Simulation summary

[r2SCAN+rVV10] Bi₃Sn [Pmmn]: permittivity at 633 nm (ε1) = -28, permittivity at 633 nm (ε2) = 33
[r2SCAN] Sn₅O₁₀P₂ [P1̄]: rms displacement at 298 K (O, a) = 0.144 Å, rms displacement at 298 K (O, b) = 0.135 Å, rms displacement at 298 K (O, c) = 0.146 Å
[r2SCAN] hexagonal MoP, at 300 kelvin: median free path (heat carriers) = 99 nm, median speed (heat carriers) = 4.0 km/s, median lifetime (heat carriers) = 26 ps
[r2SCAN] Pd₅Sc₄Ca [P4/mmm]: computed band gap = 0.00 eV
[r2SCAN+D3(BJ)] ZrSi3S8 [P2/m]: density = 3.101 g/cm³, mean distance to the nearest neighbour = 2.345 Å
[r2SCAN+rVV10] FrMg4Sb3 [P4/mmm]: hole mass (in the ab plane) = 1.4 m_e, hole mass (along c) = 0.69 m_e
[r2SCAN] ZrHf₂CN₂ [P3m1], +3% uniaxial deformation along [112̄0], cell otherwise fixed: lowest optical phonon at the zone centre (negative if imaginary) = 85.77 cm⁻¹
[r2SCAN] CdSr₂TeO₆ [C2/m], neutral O vacancy (3-fold site), 30-atom supercell, referenced to the pure elements: defect formation energy = 3.50 eV
[PET-OMat-S (machine-learned potential)] Pb₃NiSr [I4mm]: volume = 28.1 Å³ per atom
[r2SCAN+rVV10] iridium (111)/Ca-terminated calcium titanate (010) interface (remark: this method failed a lab check: a work of adhesion's change between two substrates): work of separation = 1.11 J/m², work of adhesion (at most twice the metal's surface energy) = 1.11 J/m², contact angle = 128 degrees
[r2SCAN] spinel MnCr2S4 [Fd-3m], neutral Mn vacancy, Mn-rich: unrelaxed formation energy = 3.81 eV, change of net moment = 3 μB
[HSE06] InTa₈ [I4/mmm]: density of states within about 0.2 eV of the Fermi level = 0.774 states/eV per atom